| compound | space group | system | functional | remark | mean electron effective mass [electron masses] |
|---|---|---|---|---|---|
| Tl2ZnGeSe4 | I-42m | - | r2SCAN+rVV10 | - | 0.41 |
| GeTa3(PO4)6 | R3 | - | DFT (r2SCAN) | - | 3.30 |
| ordered CdSe0.8S0.2 | P3m1 | - | r2SCAN+rVV10 | - | 0.12 |
| Ac4O4Se3 | Amm2 | - | DFT (r2SCAN) | - | 0.32 |
| NH4Sb(PO4)F·H2O | P-1 | - | r2SCAN+rVV10 | - | 1.10 |
| NaPO3NH3 | P63 | - | DFT (r2SCAN) | - | 0.51 |
| SrBa2PbTe4 | P2/m | - | DFT (r2SCAN) | doubtful | 0.41 |
| Zn3PCl3 | Pm | - | r2SCAN+rVV10 | - | 0.32 |
| InAl4P5 | Cm | - | DFT (r2SCAN) | doubtful | 0.34 |
| RaSrCo2O6 | Amm2 | - | r2SCAN+U | - | 19.00 |
| Ti2Fe2Rh2GaAl | P-4m2 | - | DFT (r2SCAN) | doubtful: the gap is so narrow that the bands may be inverted | 0.79 |
| Ca2InCl5 | Cmcm | - | r2SCAN+rVV10 | - | 1.40 |
| C6H4N2S3 | Cc | - | r2SCAN+rVV10 | - | 4.60 |
| Cs3Rb2AuSbAs | R3m | - | DFT-PBEsol | - | 0.20 |
| W2Mo3Se10 | Cm | - | rVV10 | doubtful | 0.63 |
| MgGeAs2 | I-42d | - | DFT (LDA) | - | 0.06 |
| KAg3ZrSe2S2 | Cmm2 | ε_biax = +2% in the (001) plane | DFT-PBEsol | - | 0.28 |
| Cs2KInSb2 | Ibam | - | r2SCAN+rVV10 | - | 0.73 |
| NaIBr6 | P-1 | - | DFT-PBEsol | doubtful | 1.04 |
| Cu2ZnSiS2Se2 | Fmm2 | P = 12 GPa | DFT (r2SCAN) | doubtful | 0.23 |
| Mn2Nb3VO12 | Pc | - | r2SCAN+U | - | 9.90 |
| PbPdSi(P2O7)2 | P21/m | - | DFT (r2SCAN) | - | 14.00 |
| C26H12Se8 | P-1 | on the lattice of C26H12S8 | HSE12 | - | 2.36 |
| YbMgH4 | Cmc21 | - | DFT (r2SCAN) | - | 1.10 |